DFT results

LaSeBrO$_{4}$ in C2/m / a learned potential, harmonic, on a structure that the potential relaxed and DFT didn't / MLIP ratio of the top to the bottom of the first phonon gap (1 if gapless) 1.1 / vibrational zero-point energy calculated with a machine learning force field 62.7 meV per atom / vibrational entropy at 298 K by a learned potential 189.7 J/(mol K)
Na$_{5}$PbSb in Cm / PET-OMAD, harmonic (on a structure that the potential relaxed and DFT didn't) / MLIP ratio of the top to the bottom of the first phonon gap (1 if gapless) 1 / vibrational zero-point energy calculated with a machine learning force field 19.7 meV per atom / vibrational entropy at 298 K by a learned potential 316.4 J/(mol K) / constant-volume heat capacity C$_{V}$ at 298 K (MLIP, harmonic approximation) 170.1 J/(mol K)
Li$_{2}$SrMg$_{2}$Pt in P$\bar{3}$m1, element: Sr / a learned potential, harmonic, on a structure that the potential relaxed and DFT didn't / MLIP ratio of the top to the bottom of the first phonon gap (1 if gapless) 1.26 / vibrational zero-point energy calculated with a machine learning force field 36.5 meV per atom / vibrational entropy at 298 K by a learned potential 198.6 J/(mol K) / MLIP-predicted mean strontium phonon frequency 63 cm-1
Li$_{4}$ZnAl in P3m1 / PET-MAD, harmonic (on a structure that the potential relaxed and DFT didn't) / MLIP ratio of the top to the bottom of the first phonon gap (1 if gapless) 1 / vibrational zero-point energy calculated with a machine learning force field 46.0 meV per atom / vibrational entropy at 298 K by a learned potential 151.2 J/(mol K) / constant-volume heat capacity C$_{V}$ at 298 K (MLIP, harmonic approximation) 130.8 J/(mol K)
Rb3AgPdO4 in Cmcm / a learned potential, harmonic, on a structure that the potential relaxed and DFT didn't / MLIP ratio of the top to the bottom of the first phonon gap (1 if gapless) 1.06 / vibrational zero-point energy calculated with a machine learning force field 46.9 meV per atom / vibrational entropy at 298 K by a learned potential 270.0 J/(mol K)
LiZr$_{2}$MoIn$_{2}$ in P4/mmm / a learned potential, harmonic, on a structure that the potential relaxed and DFT didn't / MLIP ratio of the top to the bottom of the first phonon gap (1 if gapless) 1.34 / vibrational zero-point energy calculated with a machine learning force field 30.2 meV per atom / vibrational entropy at 298 K by a learned potential 211.2 J/(mol K)
calcium metasilicate (CaSiO3) in Cmcm / a learned potential, harmonic, on a structure that the potential relaxed and DFT didn't / MLIP ratio of the top to the bottom of the first phonon gap (1 if gapless) 1.02 / vibrational zero-point energy calculated with a machine learning force field 85.3 meV per atom / vibrational entropy at 298 K by a learned potential 85.5 J/(mol K) [experiment: CaSiO3 (wollastonite, P-1): standard entropy = 81.92 J/(mol K) (298 K)]
lanthanum triiodide (LaI3) in P6$_{3}$/m / a learned potential, harmonic, on a structure that the potential relaxed and DFT didn't / MLIP ratio of the top to the bottom of the first phonon gap (1 if gapless) 1 / vibrational zero-point energy calculated with a machine learning force field 16.5 meV per atom / vibrational entropy at 298 K by a learned potential 192.4 J/(mol K) [experiment: LaI3 (orthorhombic, Cmcm): standard entropy = 213 J/(mol K)]
CaPt$_{3}$As in P4/nmm, element: Pt / a learned potential, harmonic, on a structure that the potential relaxed and DFT didn't / MLIP ratio of the top to the bottom of the first phonon gap (1 if gapless) 1.29 / vibrational zero-point energy calculated with a machine learning force field 26.4 meV per atom / vibrational entropy at 298 K by a learned potential 192.5 J/(mol K) / MLIP-predicted mean platinum phonon frequency 109 cm-1 / MLIP-predicted per-axis RMS thermal displacement of Pt atoms at 298 K 0.077 Å
sodium germanate (Na2GeO3) in Cmc2$_{1}$, element: Na / a learned potential, harmonic, on a structure that the potential relaxed and DFT didn't / MLIP ratio of the top to the bottom of the first phonon gap (1 if gapless) 1.06 / vibrational zero-point energy calculated with a machine learning force field 64.5 meV per atom / vibrational entropy at 298 K by a learned potential 125.4 J/(mol K) / MLIP-predicted mean sodium phonon frequency 208 cm-1 / MLIP-predicted per-axis RMS thermal displacement of Na atoms at 298 K 0.110 Å
Mg3CdS4 in Pmn21 / a learned potential, harmonic, on a structure that the potential relaxed and DFT didn't / MLIP ratio of the top to the bottom of the first phonon gap (1 if gapless) 1.06 / vibrational zero-point energy calculated with a machine learning force field 43.6 meV per atom / vibrational entropy at 298 K by a learned potential 220.0 J/(mol K)
LiZnSiPN$_{4}$ in I$\bar{4}$, element: N / a learned potential, harmonic, on a structure that the potential relaxed and DFT didn't / MLIP ratio of the top to the bottom of the first phonon gap (1 if gapless) 1.04 / vibrational zero-point energy calculated with a machine learning force field 102.8 meV per atom / vibrational entropy at 298 K by a learned potential 89.6 J/(mol K) / MLIP-predicted mean nitrogen phonon frequency 667 cm-1 / MLIP-predicted per-axis RMS thermal displacement of N atoms at 298 K 0.061 Å